Simulation summary

When Eu2VMoO6 (europium vanadium molybdenum oxide) [P-1] is calculated with r²SCAN+U, the states at the Fermi level per eV per atom of its element (Eu 5d) is 0.044, the states at the Fermi level per eV per atom of its element (Eu 4f) is 4.16, the states at the Fermi level per eV per atom of its element (V 3d) is 0.43, the states at the Fermi level per eV per atom of its element (Mo 4d) is 0.092 and the states at the Fermi level per eV per atom of its element (O 2p) is 0.069.
When Zr2CoGa3 [P63/mmc] is calculated with r²SCAN, the nearest neighbours (Co–Ga) is 2.56 Å and the nearest neighbours (Zr–Ga) is 2.97 Å.
When CaNbO3 (calcium niobium oxide) [P-1] is calculated with r²SCAN, the nearest neighbours (Nb–O) is 1.93 Å and the nearest neighbours (Ca–O) is 2.25 Å.
We ran r²SCAN+rVV10 shifted to the HSE06 gap on Rb3UNp2Se6 [C2/m] and found that its refractive index at 589 nm (at 15° from a) is 2.24, its refractive index at 589 nm (at 33° from c) is 2.30 and its refractive index at 589 nm (along b) is 2.53.
We ran HSE06 on gallium substituting for lanthanum in a-LaAlO (atomic ratio La:Al:O = 20:20:60) (⟨…⟩ over sites) (remark: this method failed its lab check; a learned potential made the glass) and found that its transition level above valence band (0/-1) is 4.24 eV, its transition level below conduction band (0/-1) is 1.02 eV, its transition level above valence band (-1/-2) is 3.54 eV, its transition level below conduction band (-1/-2) is 1.73 eV, its transition level above valence band (0/-2) is 3.89 eV and its transition level below conduction band (0/-2) is 1.37 eV.
When the (101) surface of K4SnO4 (potassium tin oxide) [P-1] (terminated by K over K and O, from the bulk band edges) is calculated with HSE06, the surface electron affinity is 0.27 eV.
When NbFeSi [Pnma] is calculated with r²SCAN, the shear modulus is 106 GPa, the Young's modulus is 267 GPa, the Poisson ratio is 0.26, the density is 7.06 g/cm³, the hydrostatic bulk modulus is 182 GPa and the universal anisotropy index is 0.59.
When DyRuAsO [P4/nmm] is calculated with r²SCAN, the interband ε2 (0.5 eV) is 4.5, the interband ε2 (0.75 eV) is 4.8, the interband ε2 (1 eV) is 4.7, the interband ε2 (1.25 eV) is 4.9, the interband ε2 (1.5 eV) is 4.4 and the interband ε2 (2 eV) is 14.